At the r2SCAN level, MgMn₃Pd₆ (space group #2) shows a magnetic moment per atom of 0.00 μB per atom. At the r2SCAN+rVV10 level, RbGdMnS₃ (space group #63) shows a magnetic moment per atom of 0.00 μB per atom. According to r2SCAN, BaFePtP2 (space group F222) has a magnetic moment per atom of 0.00 μB per atom. At the r2SCAN+U+rVV10 level, Rb2NiAuBr6 (space group I4/mmm) shows a magnetic moment per atom of 0.00 μB per atom. According to r2SCAN, LaNiPt₄ (space group #191) has a magnetic moment per atom of 0.08 μB per atom. At the HSE06+D3 level, Ir3Ge7-type molybdenum antimonide shows a magnetic moment per atom of 0.00 μB per atom. At the r2SCAN+U level, Cu₂VO₄(OH) (space group #19) shows a magnetic moment per atom of 0.00 μB per atom. According to r2SCAN, Zr₆GeTa₂O₁₈ (space group #4) has a magnetic moment per atom of 0.00 μB per atom. According to r2SCAN, Cs₂KPb₃Po(CO₃)₂F₃ (space group #156) has a magnetic moment per atom of 0.00 μB per atom. At the r2SCAN level, beta-iron tetraphosphide (space group #15) shows a magnetic moment per atom of 0.00 μB per atom. At the r2SCANh level, Sr2LaFeO6 (space group Fm-3m) (remark: not the ground state) shows a magnetic moment per atom of 0.30 μB per atom. At the r2SCAN+rVV10 level, MnIrO4 (space group Cmmm) shows a magnetic moment per atom of 0.35 μB per atom. At the PBEsol+SOC level, VNiIrPt (space group #47) shows a magnetic moment per atom of 0.07 μB per atom. According to LDA, Ni₄MnGe₃ (space group #229) (remark: not the ground state) has a magnetic moment per atom of 0.44 μB per atom. At the r2SCAN level, NbIn4 (space group Im-3m) (remark: the magnetic order is undecided) shows a magnetic moment per atom of 0.00 μB per atom. According to HISS, MnPtCu₂ (space group #123) (at 7.5 GPa) has a magnetic moment per atom of 1.19 μB per atom. According to r2SCAN, Ca₅Si₂N₆ (space group #15) has a magnetic moment per atom of 0.00 μB per atom. According to r2SCAN+U, Sr4MgV3O13 (space group P-1) has a magnetic moment per atom of 0.00 μB per atom. At the r2SCAN level, Sn₃Se₃S (space group #11) shows a magnetic moment per atom of 0.00 μB per atom. According to r2SCAN+U, Cs₂Ba₂Mn₃TeO₁₂ (space group #164) has a magnetic moment per atom of 0.00 μB per atom. According to r2SCAN+U, Sr₂MnHfO₆ (space group #87) has a magnetic moment per atom of 0.00 μB per atom. According to revPBE+D3, cubic GaMo₄S₈ has a magnetic moment per atom of 0.08 μB per atom. At the PBEsol level, TaWCN (space group #25) shows a magnetic moment per atom of 0.00 μB per atom. According to r2SCAN, Th₄Sb₃Te (space group #65) has a magnetic moment per atom of 0.00 μB per atom. At the r2SCAN level, Fe₂Co₃Ni₄ (space group #12) shows a magnetic moment per atom of 1.55 μB per atom. At the BEEF-vdW level, Co₅Cu₂Ag₇ (space group #123) shows a magnetic moment per atom of 0.60 μB per atom. At the r2SCAN level, ScTa₃N₆ (space group #73) shows a magnetic moment per atom of 0.00 μB per atom. At the r2SCAN level, ordered SmSe₀.₂₅S₀.₇₅ (space group #12) (remark: 4f moments left out) shows a magnetic moment per atom of 0.00 μB per atom. At the r2SCAN+rVV10 level, NaAgInCl₆ (space group #149) shows a magnetic moment per atom of 0.11 μB per atom. At the PBEsol level, YMn₃Ga₉ (space group #12) (-1.5% uniaxial strain along [001]) shows a magnetic moment per atom of 0.36 μB per atom. According to r2SCAN, CrNbI₆ (space group #146) has a magnetic moment per atom of 0.62 μB per atom. According to r2SCANh, Cs₃NaGe₂Si₂ (space group #62) has a magnetic moment per atom of 0.00 μB per atom.